First-principles data

crystal  symmetry  method  result
trigonal LiNaSe₂Sr  P3m1, trigonal  AM05  cell volume V (5 atoms) 128.3 Å³
tetragonal Ga₂Pt₃Si₄  P4/mbm, tetragonal  DFT-r2SCAN  cell volume V (18 atoms) 287.5 Å³
monoclinic Cd₂HgS₃SeZn  Pm, monoclinic  Stillinger-Weber (force field)  cell volume 194.6 Å³; number of formula units Z 1
In3AlBi4  P-43m  DFT-PBEsol  unit cell volume 290.8 Å³; number of formula units Z 1
NbTi2Mo2S10  Cm  r2SCAN+D3(BJ)  unit-cell volume 555.5 Å³; number of atoms in the cell 30
SrAgIn2Sn  I4mm  DFT-r2SCAN  cell volume 270.4 Å³; number of formula units Z 2
rhombohedral FeO₃V  R3c, rhombohedral  DFT-r2SCAN  unit cell volume (hexagonal axes) 300.3 Å³; number of atoms in the cell 30
monoclinic O₁₀P₃Sn₂  Cm, monoclinic  DFT-PBEsol  unit-cell volume 383.3 Å³; number of formula units Z 2; volume per atom 12.78 Å³
tetragonal GeZr₂  I4/mcm, tetragonal  DFT-r2SCAN  volume of the unit cell (Z = 4) 240.4 Å³
rhombohedral F₆MnPb  R3̄, rhombohedral  r2SCAN+U  conventional cell volume (hexagonal axes, 24 atoms) 369.6 Å³
hexagonal CaO₃Pd  P6₃/mmc, hexagonal  DFT-HSE06  unit-cell volume 126.6 Å³; number of formula units Z 2
tetragonal Bi₃Mg₄Rb  P4/mmm, tetragonal  DFT (LDA)  cell volume V 248.5 Å³; number of atoms in the cell 8
Tl2CaUSe4  P2/m  r2SCAN+rVV10  conventional cell volume (Z = 1) 234.3 Å³
orthorhombic BaCaO₆Ti₂  Amm2, orthorhombic  DFT-HSE06  cell volume (20 atoms) 255.6 Å³; volume per atom 12.78 Å³
orthorhombic O₇RuY₂  Cmcm, orthorhombic  r2SCAN+rVV10  unit-cell volume (Z = 4) 576.0 Å³
BaSrGa2Al2  P4mm  DFT-r2SCAN  volume of the unit cell 158.8 Å³; number of formula units Z 1
cubic NZr  -  DFT-PBE  unit cell volume 96.29 Å³; number of atoms in the cell 8
AlScPt2Ga2  P-3m1  DFT-PBEsol  unit cell volume (Z = 1) 95.26 Å³
triclinic AlGaIn₂Se₄  P1, triclinic  DFT-PBEsol  cell volume V 205.1 Å³; number of atoms in the cell 8
monoclinic AuCu₄Ni  C2/m, monoclinic  DFT-r2SCAN  cell volume V (12 atoms) 147.8 Å³
hexagonal CdMg₅O₆  P6̄m2, hexagonal  DFT-r2SCAN  unit-cell volume (Z = 1) 143.2 Å³
trigonal Al₂Nb₃Ru₆Ti  P3̄m1, trigonal  PET-OMat-S (machine-learned potential)  cell volume (12 atoms) 180.7 Å³
GaAlBr4  I-42m  r2SCAN+D4  unit cell volume 392.6 Å³; number of formula units Z 2
orthorhombic Ag₂CaPd₂Sr  Imm2, orthorhombic  WC  cell volume 244.2 Å³; number of formula units Z 2
trigonal Ga₅InN₅Sb  P3m1, trigonal  DFT (LDA)  unit cell volume 172.5 Å³; number of atoms in the cell 12
Mg2Y2Pt3  R-3m  DFT-r2SCAN  volume of the unit cell (hexagonal axes, Z = 3) 434.1 Å³; volume per atom 20.67 Å³
monoclinic HfNZn  Pc, monoclinic  DFT-r2SCAN  volume of the unit cell (78 atoms) 1034 Å³
orthorhombic PdPt₅  Cmmm, orthorhombic  DFT-r2SCAN  cell volume V (12 atoms) 182.4 Å³; volume per atom 15.20 Å³
In3GaAl2As6  P3m1  DFT-PBEsol  unit-cell volume (Z = 1) 305.2 Å³
monoclinic F₆K₃Y  -  rVV10  unit cell volume (Z = 2) 370.6 Å³; volume per atom 18.53 Å³
orthorhombic Co₆FePt  Cmmm, orthorhombic  PET-OMat-S (machine-learned potential)  unit cell volume (Z = 2) 187.0 Å³
B2 AlRu  -  DFT-r2SCAN  unit cell volume 26.51 Å³; number of atoms in the cell 2